{"formula": "Cr2GaN MAX phase", "xc": "r²SCAN", "absorption of a small sphere in water (400 to 700 nm) [μm²/μm³]": 13, "absorption of a small sphere in water (700 to 1350 nm) [μm²/μm³]": 3.6}
{"formula": "Au6 Hf1 Zn5", "sg": "No. 10", "xc": "r²SCAN", "absorption of a small sphere in water (400 to 700 nm) [μm²/μm³]": 13, "absorption of a small sphere in water (700 to 1350 nm) [μm²/μm³]": 3.1}
{"formula": "Ag2 Au1", "sg": "No. 12", "xc": "r²SCAN", "absorption of a small sphere in water (400 to 700 nm) [μm²/μm³]": 39, "absorption of a small sphere in water (700 to 1350 nm) [μm²/μm³]": 1.0}
{"formula": "Mg1 Pt6 Zn8", "sg": "No. 148", "xc": "r²SCAN", "absorption of a small sphere in water (400 to 700 nm) [μm²/μm³]": 21, "absorption of a small sphere in water (700 to 1350 nm) [μm²/μm³]": 3.4}